{"compound": "tetragonal Hf3SeS", "space_group": "P4/nmm", "method": "r2SCAN+D4", "conventional cell volume [Å³]": 200.4, "number of formula units Z": 2}